formula, space group, case, theory, electron work function [eV]
AuSi, Pnma, (010) surface, r2SCAN, 4.79
CuFeNiPt(111) slab, Pmmm, -, r2SCAN, 4.99
PtSr2(312) slab, I4/mcm, -, r2SCAN, 2.59
L21 AsCo2Mn(331) slab, -, -, r2SCAN, 4.46